First-principles data

| Compound | Symmetry | System | Method | Remark | Result | experiment |
|---|---|---|---|---|---|---|
| Ca4LuO(BO3)3 | #8 | at 300 K | r2SCAN meta-GGA | - | lattice thermal conductivity κ_l in the b direction 1.5 W/m-K | - |
| zinc-blende BeS | - | -1.5% biaxial strain in the (111) plane | mBJ | - | harmonic mean of the directional hole effective masses 0.542 m_e | - |
| C9H16O4 | #2 | - | r²SCAN+rVV10 | - | Pugh's ductility index (B/G) 2.32; longitudinal elastic wave velocity (v_l) 4.14 km s⁻¹; shear-wave speed c_s 2.17 km s⁻¹; Debye-averaged speed of sound 2.42 km s⁻¹; Debye temperature θ_D 363 K; minimum lattice thermal conductivity 1.2 W/m-K | - |
| BeO | F-43m | - | AFQMC on cohesion (with the RPA's size correction) | - | AFQMC atomization energy per atom 6.15 eV atom⁻¹; proportion of the cohesion energy arising from correlation effects 24 % | BeO (P63mc): cohesive energy = 6.07 eV per atom |
| Si11As4 | F-43m | - | r²SCANh | - | calculated band gap E_g 1.15 eV | - |
| Zn3In2Te6 | #146 | - | r²SCAN + SOC | The undoped crystal's own electrons and holes change the coefficient by 10 μV/K or more up to 10¹⁸ per cm³ at 900 K, and the second set's often at heavier doping and lower temperature too. Those values hang on the gap, and on giving electrons and holes the same relaxation time. r2SCAN usually makes a gap too narrow. HSE06 gives these bands a gap of 1.25 eV | intrinsic thermopower at 600 K with a scattering rate proportional to the density of states -798 μV/K; intrinsic thermopower at 900 K with a scattering rate proportional to the density of states -519 μV/K | - |
| Pd12Ag5Au | C2/m | - | r2SCAN meta-GGA | - | electronic density of states at the Fermi level N(E_F) 0.98 per eV per atom | - |
| CdScS2 | #166 | on the lattice of MgScS2 | DFT-LDA | without LO-TO splitting | ω_max(Γ) 336 cm⁻¹ | - |
| kotulskite (PdTe) | #194 | (10-10) slab, 14.4 Å film | PET-OMat-S (machine-learned potential) | - | surface formation energy 0.38 J m⁻² | - |
| Sr2PbO4-type Cd2SnO4 | - | Tl atom occupying a Cd lattice site, 1 in 8 | r2SCAN meta-GGA | - | unit-cell edge length a 5.615 angstrom; lattice parameter b 10.02 angstrom; c 3.212 angstrom; average bond length at the dopant site (6 nearest neighbors) 2.403 angstrom; ΔV_atom/V_atom 1.794 % | - |
| Y6IrCu2 | #71 | - | r2SCAN meta-GGA | - | volume per atom 24.5 A^3/atom | - |
| Li4RuH6 | #167 | - | r2SCAN meta-GGA | - | average electron effective mass 0.76 m_e | - |
| NaAgSiF6 | #19 | - | r2SCAN meta-GGA | - | ΔE_f -2.90 eV atom⁻¹ | - |
| LiCl(100)/CsPbCl3(100) junction | - | - | r²SCAN+rVV10 | - | ideal work of separation (W_sep) 0.252 J m⁻²; shortest distance across the interface 2.45 angstrom; interface dipole potential 0.350 eV | - |
| FrH2I | #59 | - | r²SCAN+rVV10 | - | formation energy relative to the convex hull 31 meV atom⁻¹; density ρ 4.62 g/cm³; formation energy with SOC -0.837 eV atom⁻¹ | - |
| elpasolite Cs2NaScF6 | Fm-3m | electrons | HSE06 + SOC | The electrons are so heavy that they may hop rather than move in bands, which the calculation assumes | S at carrier concentration 1e+18 cm⁻³ and T = 300 K -838 μV/K; S at carrier concentration 1e+19 cm⁻³ and T = 300 K -640 μV/K; S at carrier concentration 1e+20 cm⁻³ and T = 300 K -442 μV/K; S at carrier concentration 1e+21 cm⁻³ and T = 300 K -247 μV/K | - |